Calculated properties

Ag<sub>3</sub>Au<sub>3</sub>Ga<sub>2</sub> (Cmcm) by DFT-r2SCAN => E<sub>hull</sub> 60 meV per atom, E<sub>coh</sub> 3.15 eV atom⁻¹, density of states at the Fermi level 0.27 per eV per atom, Sommerfeld parameter γ from the bare DOS at E<sub>F</sub> 5.12 mJ/(mol K²), theoretical density 12.28 g/cm^3, E<sub>form</sub> (SOC) -0.084 eV atom⁻¹
C40 CrSi2 (P6222) by DFT-r2SCAN => S at 298.15 K 50.64 J/(mol K); vs measured: standard entropy = 58.6 J/(mol K) (298 K)
Zr3TiCu2 (P4mm) by DFT-r2SCAN => E<sub>hull</sub> 15 meV per atom, E<sub>coh</sub> 5.03 eV atom⁻¹, density of states at the Fermi level 0.54 per eV per atom, Sommerfeld parameter γ from the bare DOS at E<sub>F</sub> 7.62 mJ/(mol K²), theoretical density 6.80 g/cm^3
VWRu (100) (P4/nmm), slab thickness = 7.6 Å by PBEsol+DMFT => Sommerfeld parameter γ 9.795 mJ/(mol K²)
YCoF5 (C2/c) by r2SCAN+U => isochoric molar heat capacity at 50 K 32.9 J/(mol K), isochoric molar heat capacity at 100 K 79.8 J/(mol K), isochoric molar heat capacity at 200 K 130.2 J/(mol K), isochoric molar heat capacity at 298 K 150.5 J/(mol K), isochoric molar heat capacity at 600 K 168.0 J/(mol K), isochoric molar heat capacity at 1000 K 172.2 J/(mol K)
BaAl<sub>2</sub>Te<sub>4</sub> (I422) by DFT-PBEsol => lowest Γ-point phonon frequency excluding acoustic modes (imaginary reported as negative) 26.30 cm⁻¹, directionally averaged linear coefficient of thermal expansion (CTE) at 300 K 14.65 ppm/°C, CTE perpendicular to c at 300 K 17.49 ppm/°C, linear thermal expansion coefficient parallel to the c axis at 300 K 8.974 ppm/°C, Grüneisen parameter at 300 K 0.963, constant-pressure heat capacity (Cp) at 300 K 167.30 J/(mol K)
low-temperature covellite (CuS) by DFT-r2SCAN => isochoric molar heat capacity at 50 K 14.6 J/(mol K), isochoric molar heat capacity at 100 K 27.8 J/(mol K), isochoric molar heat capacity at 200 K 40.8 J/(mol K), isochoric molar heat capacity at 298 K 45.2 J/(mol K), isochoric molar heat capacity at 600 K 48.6 J/(mol K), isochoric molar heat capacity at 1000 K 49.4 J/(mol K); vs measured: CuS (P63/mmc): heat capacity = 47.8 J/(mol K) (298 K)
Zn<sub>7</sub>P<sub>10</sub> (Fdd2) by DFT-r2SCAN => phonon entropy at 50 K 49 J/(mol K), phonon entropy at 100 K 155 J/(mol K), phonon entropy at 200 K 342 J/(mol K), phonon entropy at 298 K 483 J/(mol K), phonon entropy at 600 K 758 J/(mol K), phonon entropy at 1000 K 971 J/(mol K)
Ba(BrO3)2 (C2/c) by DFT-r2SCAN => phonon entropy at 50 K 31.5 J/(mol K), phonon entropy at 100 K 86.4 J/(mol K), phonon entropy at 200 K 172.8 J/(mol K), phonon entropy at 298 K 237.6 J/(mol K), phonon entropy at 600 K 371.7 J/(mol K), phonon entropy at 1000 K 480.6 J/(mol K); vs measured: Ba(BrO3)2 (phase not stated): standard entropy = 243 J/(mol K) (298 K)
SrPd<sub>2</sub>Ga (R-3m) by DFT-r2SCAN => E<sub>hull</sub> 4 meV per atom, E<sub>coh</sub> 3.97 eV atom⁻¹, density of states at the Fermi level 0.44 per eV per atom, Sommerfeld parameter γ from the bare DOS at E<sub>F</sub> 4.12 mJ/(mol K²), theoretical density 7.92 g/cm^3
GaTi<sub>4</sub>N<sub>3</sub> (P6<sub>3</sub>/mmc) by a learned potential, quasi-harmonic to first order, at constant pressure, without any electrons' part, on a structure that the potential relaxed and DFT didn't => constant-pressure heat capacity at 300 K from a machine-learning potential 152.8 J/(mol K)
SrIrIn4 (Pmma) by DFT-r2SCAN => E<sub>hull</sub> 0.0 meV per atom, E<sub>coh</sub> 3.57 eV atom⁻¹, density of states at the Fermi level 0.23 per eV per atom, Sommerfeld parameter γ from the bare DOS at E<sub>F</sub> 3.30 mJ/(mol K²), theoretical density 8.44 g/cm^3, E<sub>form</sub> (SOC) -0.478 eV atom⁻¹